Task: estimate the DFT (PBE) result for ScCoC2 [P4/nmm].
Answer: density 5.23 g/cm3, energy above the convex hull of competing phases -6 meV atom⁻¹, cohesive energy 6.54 eV atom⁻¹ and density of states at the Fermi level 0.14 per eV per atom

Q: What does r2SCAN+U+rVV10 give for Cs3W2Cl9 [P-3m1, trigonal]?
A: The density is 4.51 g/cm3.